La4SbSe2S (Imma, No. 74), neutral Sb-on-S antisite (Sb_S), 32-atom host supercell
functional: WC
electronic density of states near the Fermi level (within about 0.4 eV): 0.513 states/eV per atom

Zr3Co2In3 (P31m, No. 157), neutral Co vacancy (V_Co), 24-atom host supercell
functional: HSEsol
electronic density of states near the Fermi level (within about 0.4 eV): 0.438 states/eV per atom